Calculated properties

compound & symmetry & case & functional & result \\
\hline
Tl2HgO2 & P21/c & - & r²SCAN+rVV10 & mean Bader charge on thallium atoms 0.67 e; mean Bader charge on mercury atoms 0.80 e; mean Bader charge on oxygen atoms -1.06 e \\
monoclinic C$_{11}$H$_{12}$F$_3$NO$_2$ & P2$_1$, No. 4 & - & r²SCAN+rVV10 & avg. Bader vol. (C) 9.4 Å^3; avg. Bader vol. (H) 6.5 Å^3; avg. Bader vol. (O) 15.3 Å^3; avg. Bader vol. (N) 8.8 Å^3; avg. Bader vol. (F) 15.5 Å^3 \\
MgInCr4Se8 & F-43m & at 300 K & r²SCAN & cutoff frequency for 50% of the phonon heat transport in 100 nm grains 53 cm⁻¹; cutoff frequency for 90% of the phonon heat transport in 100 nm grains 118 cm⁻¹ \\
Ba2TiSe4 & P21/m & at 300 K & r²SCAN+rVV10 & third-order force as a percentage of the second-order force for classical thermal displacements 18; percent 4-phonon contribution to τ⁻¹ of heat-carrying phonons 15; 100 × κ$_C$/(κ$_P$ + κ$_C$) 15 \\